According to DD-r²SCANH with spin-orbit coupling, LuAlO3 (Pnma, no. 62) has a computed band gap of 9.2 eV.
According to DFT-PBEsol, Cu2Ag7 (P-31m, no. 162) (pressurized to 6 GPa) has a computed band gap of 0.0 eV.
According to DFT-HSE06, K2PbI4 (C2/m, no. 12) (same cell size and shape as Rb2PbI4) has a computed band gap of 3.1 eV.
At the DFT-HSE06 level, ordered InSe0.75S0.25 (Pmn21, no. 31) shows a computed band gap of 1.4 eV.